First-principles data

orthorhombic tantalum niobium boride Ta2NbB2(010) slab [#65]
functional: DFT (r2SCAN)
surface energy per unit area: 3.51 J/m²

monoclinic Ti3VC2N2(010) slab [#8], thickness t = 5.9 Å
functional: hybrid DFT (HSE06)
remark: doubtful: it includes the strain energy of another functional's geometry
surface energy per unit area: 3.20 J/m²

orthorhombic Ac3Sb2N(101) slab [#62]
functional: DFT (r2SCAN)
surface energy per unit area: 0.73 J/m²

Fe3Al13 [R3c], (21-31) surface, no spin
functional: DFT (r2SCAN)
surface energy per unit area: 1.48 J/m²

hexagonal cesium bismuth vanadium oxide Cs3Bi2V3O12(0001) slab [#173]
functional: DFT (r2SCAN)
remark: perhaps lowered by a distortion
surface energy per unit area: 0.28 J/m²

monoclinic Hg2Ge2As3P(100) slab [#5], terminated by a half layer of As, with HgGe beneath
functional: r2SCAN+rVV10
surface energy per unit area: 0.69 J/m²

cubic bismuth cobalt selenide BiCoSe(100) slab [#198], non-spin-polarized
functional: r2SCAN+rVV10
surface energy per unit area: 1.00 J/m²

tetragonal scandium rhodium germanide ScRh2Ge(112) slab [#139], ScRh2Ge-terminated, with ScRh2Ge beneath
functional: DFT (r2SCAN)
surface energy per unit area: 1.33 J/m²

Ba2V2O7 [C2/m], (110) surface, 12.3 Å film
functional: PET-OMAD-S (machine-learned potential)
remark: doubtful: the cells may differ in a second way, such as a distortion that only some of them made, so their differences needn't come from the stated change
surface energy per unit area: 0.37 J/m²

w-boron nitride(10-10) slab
functional: r2SCAN+rVV10
surface energy per unit area: 2.49 J/m²

tetragonal Zr-Pd-In compound Zr6PdIn(100) slab [#139], thickness t = 11.0 Å
functional: PET-OMat-S (machine-learned potential)
surface energy per unit area: 1.39 J/m²

triclinic Tl2WO4 (thallous tungstate) [#2], (10-2) facet
functional: r2SCAN+rVV10
surface energy per unit area: 0.28 J/m²

triclinic (BF3)(SeOF2)(CF4)2(110) slab [#1]
functional: r2SCAN+D4
surface energy per unit area: 0.08 J/m²

FePt5 [Cmmm], (010) surface, ending in 2 Pt over FePt
functional: DFT (r2SCAN)
surface energy per unit area: 1.87 J/m²

rhombohedral Ca-Mn-Al compound Ca2MnAl3(11-23) slab [#166]
functional: DFT (r2SCAN)
surface energy per unit area: 1.03 J/m²

CuZrS2 [P3m1], (01-13) surface
functional: DFT (r2SCAN)
surface energy per unit area: 0.43 J/m²

BaCaAu2 [P4/mmm], (110) surface, 10.6 Å film
functional: DFT-PBEsol
surface energy per unit area: 0.58 J/m²

monoclinic InGaS2Se(010) slab [#8], thickness t = 7.6 Å
functional: TM
remark: doubtful: it includes the strain energy of another functional's geometry
surface energy per unit area: 0.33 J/m²

orthorhombic perovskite gadolinium orthogallate(100) slab, terminated by 2 O, with Gd beneath
functional: DFT (r2SCAN)
surface energy per unit area: 1.39 J/m²

hexagonal zinc titanium nitride ZnTi3N2(10-10) slab [#194]
functional: DFT (r2SCAN)
surface energy per unit area: 1.71 J/m²

Mg4Ag5Sn [P4/mmm], (110) surface, 9.6 Å film
functional: DFT (r2SCAN)
surface energy per unit area: 0.73 J/m²

monoclinic Ag2TeS3(010) slab [#9], thickness t = 5.7 Å
functional: HISS+SOC
remark: doubtful: it includes the strain energy of another functional's geometry
surface energy per unit area: 0.19 J/m²

RbMgPO4 [Pnma], (001) surface, ending in O over Rb
functional: DFT (r2SCAN)
surface energy per unit area: 0.49 J/m²

K5NbO5 [C2/c], (021) surface
functional: DFT (r2SCAN)
remark: perhaps lowered by a distortion
surface energy per unit area: 0.42 J/m²

rhombohedral Gd-Ti-Sn compound GdTi6Sn4(10-11) slab [#166], terminated by a half layer of Gd, with TiSn beneath
functional: DFT (r2SCAN)
surface energy per unit area: 1.45 J/m²

orthorhombic Sn2STe(010) slab [#26], thickness t = 13.8 Å
functional: HISS
remark: doubtful: it includes the strain energy of another functional's geometry
surface energy per unit area: 0.26 J/m²

monoclinic La2FeCoCGe2(010) slab [#8], thickness t = 8.0 Å
functional: hybrid DFT (HSE06)
remark: doubtful: it includes the strain energy of another functional's geometry
surface energy per unit area: 1.68 J/m²

tetragonal strontium cobalt nitride Sr5Co2N4(110) slab [#130], terminated by a half layer of Sr, with CoN2 beneath
functional: DFT (r2SCAN)
surface energy per unit area: 0.77 J/m²

tetragonal sodium aluminum selenide NaAlSe2(100) slab [#140], thickness t = 7.5 Å
functional: hybrid DFT (HSE06)
surface energy per unit area: 0.12 J/m²

tetragonal CuGa2AsTe2(116) slab [#119]
functional: DFT (r2SCAN)
surface energy per unit area: 0.45 J/m²

orthorhombic lanthanum platinum germanide LaPtGe2(013) slab [#71]
functional: DFT (r2SCAN)
surface energy per unit area: 1.15 J/m²

hexagonal lanthanum rhodium germanide La2Rh3Ge(10-10) slab [#194], thickness t = 9.7 Å
functional: MACE-MPA-0 (machine-learned potential)
surface energy per unit area: 1.09 J/m²